{"formula": "MnPd6Ge", "sg": "P4/mmm", "xc": "r2SCAN", "cell volume (Z = 1) [Å³]": 118.6, "volume per atom [Å³]": 14.82}